First-principles data

When Ga4In10Se21 (P31c) is calculated with HSE06 hybrid DFT, the calculated direct band gap is 1.37 eV.
We ran r2SCAN meta-GGA on the Ga10PdBa2 (001) surface (I4/mmm) (outermost layer half a plane of Ba, subsurface Ga) and found that its workfunction is 2.08 eV.